Simulation summary

r²SCAN with HSE06 band edges run on Mg3WN4 (space group Pmn21), W_Mg defect, 4b site (0.25, 0.33, 0.5), under growth conditions most favorable to the defect finished: formation energy with Fermi level at valence band top (charge -2) = 13.26 eV, formation energy with Fermi level at valence band top (charge -3) = 18.37 eV